Computed values

Formula & Space group & Functional & Remark & Result \\
\hline
CuAsO$_{3}$ & #148 & r2SCAN meta-GGA & elastically unstable & C$_{15}$ -9.0 GPa \\
C$_{4}$H$_{3}$N$_{2}$O$_{3}$PZn & #14 & r2SCAN+rVV10 & - & C$_{46}$ 1.8 GPa \\
Ba12Pt5As & C2/m & r2SCAN+rVV10 & - & C$_{46}$ -1.8 GPa \\
La$_{5}$Pd$_{6}$ & #65 & r2SCAN meta-GGA & - & C$_{11}$ 98.8 GPa; C$_{12}$ 69.6 GPa; C$_{13}$ 66.0 GPa; C$_{22}$ 92.6 GPa; C$_{23}$ 51.6 GPa; C$_{33}$ 100 GPa \\
Y$_{2}$CuTiS$_{5}$ & #36 & r2SCAN meta-GGA & - & C$_{11}$ 178 GPa; C$_{12}$ 52.4 GPa; C$_{13}$ 58.9 GPa; C$_{22}$ 150 GPa; C$_{23}$ 60.8 GPa; C$_{33}$ 143 GPa \\
PbTi$_{3}$O$_{7}$ & #11 & r2SCAN meta-GGA & - & C$_{44}$ 69.7 GPa; C$_{55}$ 69.3 GPa; C$_{66}$ 85.1 GPa; C$_{15}$ 2.4 GPa; C$_{25}$ -19.9 GPa; C$_{35}$ 10.9 GPa \\
RbYbBr$_{3}$ & #62 & r2SCAN+rVV10 & - & C$_{44}$ 9.2 GPa; C$_{55}$ 15.3 GPa; C$_{66}$ 11.9 GPa \\
Mg2Pd3Au4 & C2/m & r2SCAN meta-GGA & - & C$_{11}$ 191 GPa; C$_{12}$ 120 GPa; C$_{13}$ 102 GPa; C$_{22}$ 176 GPa; C$_{23}$ 117 GPa; C$_{33}$ 197 GPa \\
AuIn3O6 & P-1 & r2SCAN meta-GGA & - & C$_{44}$ 56.3 GPa; C$_{55}$ 85.4 GPa; C$_{66}$ 38.9 GPa; C$_{14}$ 9.3 GPa; C$_{15}$ 6.4 GPa; C$_{16}$ -4.6 GPa \\
chromium tantalate & #13 & r2SCAN+U & - & C$_{44}$ 102 GPa; C$_{55}$ 124 GPa; C$_{66}$ 113 GPa; C$_{15}$ -14.4 GPa; C$_{25}$ -17.3 GPa; C$_{35}$ -49.0 GPa \\
SrMg2Cu2 & C2/m & r2SCAN meta-GGA & - & C$_{46}$ -2.3 GPa \\
BaCuZn$_{2}$F$_{8}$ & #2 & r2SCAN meta-GGA & - & C$_{45}$ -6.9 GPa; C$_{46}$ 0.2 GPa; C$_{56}$ -5.3 GPa \\
C$_{28}$H$_{38}$Br$_{2}$Cu$_{2}$N$_{2}$P$_{2}$PtS$_{2}$ & #2 & r2SCAN+rVV10 & - & C$_{11}$ 17.1 GPa; C$_{12}$ 8.3 GPa; C$_{13}$ 6.2 GPa; C$_{22}$ 20.1 GPa; C$_{23}$ 10.2 GPa; C$_{33}$ 15.5 GPa \\
La$_{2}$Ru$_{2}$GaSn & #8 & r2SCAN meta-GGA & - & C$_{46}$ 7.5 GPa \\
CaLaPt10 & Pmmm & r2SCAN meta-GGA & - & C$_{11}$ 372 GPa; C$_{12}$ 134 GPa; C$_{13}$ 133 GPa; C$_{22}$ 272 GPa; C$_{23}$ 137 GPa; C$_{33}$ 275 GPa \\
Ta$_{8}$Ir & #139 & r2SCAN meta-GGA & - & C$_{11}$ 318 GPa; C$_{12}$ 163 GPa; C$_{13}$ 186 GPa; C$_{33}$ 290 GPa; C$_{44}$ 72.0 GPa; C$_{66}$ 64.3 GPa \\
Zr$_{4}$FeCo & #97 & r2SCAN meta-GGA & - & C$_{11}$ 151 GPa; C$_{12}$ 120 GPa; C$_{13}$ 67.2 GPa; C$_{33}$ 184 GPa; C$_{44}$ 30.2 GPa; C$_{66}$ 37.0 GPa \\
EuSn3 & Pm-3m & r2SCAN meta-GGA & - & C$_{11}$ 85.1 GPa; C$_{12}$ 34.0 GPa; C$_{44}$ 34.5 GPa \\
LaPdAl$_{4}$ & #63 & r2SCAN meta-GGA & - & C$_{11}$ 169 GPa; C$_{12}$ 41.3 GPa; C$_{13}$ 65.1 GPa; C$_{22}$ 166 GPa; C$_{23}$ 44.8 GPa; C$_{33}$ 142 GPa \\
Y3GeN & Cmcm & r2SCAN meta-GGA & - & C$_{44}$ 63.0 GPa; C$_{55}$ 67.4 GPa; C$_{66}$ 71.4 GPa \\
Ba$_{2}$Ca$_{2}$Bi$_{3}$ & #12 & r2SCAN+rVV10 & - & C$_{44}$ 21.2 GPa; C$_{55}$ 15.2 GPa; C$_{66}$ 18.0 GPa; C$_{15}$ -9.9 GPa; C$_{25}$ 2.8 GPa; C$_{35}$ -2.1 GPa \\
monoclinic RuLaCa2O6 & #14 & r2SCAN meta-GGA & - & C$_{44}$ 49.7 GPa; C$_{55}$ 47.4 GPa; C$_{66}$ 63.5 GPa; C$_{15}$ -0.6 GPa; C$_{25}$ 25.5 GPa; C$_{35}$ -13.8 GPa \\
Ca$_{2}$CoRh$_{4}$B$_{4}$ & #69 & r2SCAN meta-GGA & - & C$_{44}$ 96.7 GPa; C$_{55}$ 82.0 GPa; C$_{66}$ 87.8 GPa \\
Sc$_{2}$SiO$_{4}$(CO$_{3}$) & #2 & r2SCAN meta-GGA & - & C$_{45}$ 8.2 GPa; C$_{46}$ 12.6 GPa; C$_{56}$ -0.6 GPa \\
CaCu$_{2}$SnS$_{4}$ & #121 & r2SCAN meta-GGA & - & C$_{11}$ 85.9 GPa; C$_{12}$ 62.3 GPa; C$_{13}$ 56.1 GPa; C$_{33}$ 62.1 GPa; C$_{44}$ 18.6 GPa; C$_{66}$ 21.5 GPa \\
Pd$_{8}$Ga$_{2}$Te & #12 & r2SCAN meta-GGA & - & C$_{44}$ 53.2 GPa; C$_{55}$ 27.2 GPa; C$_{66}$ 52.8 GPa; C$_{15}$ -13.3 GPa; C$_{25}$ 2.2 GPa; C$_{35}$ -0.6 GPa \\
MnTaS$_{4}$ & #10 & r2SCAN+rVV10 & - & C$_{44}$ 6.6 GPa; C$_{55}$ 6.5 GPa; C$_{66}$ 37.8 GPa; C$_{15}$ 1.4 GPa; C$_{25}$ -0.1 GPa; C$_{35}$ 0.2 GPa \\
MgZrInAl & #47 & r2SCAN meta-GGA & - & C$_{44}$ 66.1 GPa; C$_{55}$ 71.0 GPa; C$_{66}$ 65.4 GPa \\
Ni$_{9}$Al$_{2}$Sb & #123 & r2SCAN meta-GGA & - & C$_{11}$ 299 GPa; C$_{12}$ 145 GPa; C$_{13}$ 152 GPa; C$_{33}$ 280 GPa; C$_{44}$ 128 GPa; C$_{66}$ 128 GPa \\
Pd$_{7}$SnP$_{2}$ & #139 & r2SCAN meta-GGA & - & C$_{11}$ 233 GPa; C$_{12}$ 157 GPa; C$_{13}$ 121 GPa; C$_{33}$ 256 GPa; C$_{44}$ 52.1 GPa; C$_{66}$ 18.7 GPa \\
ZnGa2Bi2 & P4/mbm & r2SCAN meta-GGA & - & C$_{11}$ 69.8 GPa; C$_{12}$ 56.0 GPa; C$_{13}$ 42.8 GPa; C$_{33}$ 50.3 GPa; C$_{44}$ 10.0 GPa; C$_{66}$ 0.0 GPa \\
BiP & C2/m & r2SCAN+rVV10 & - & C$_{46}$ 0.9 GPa \\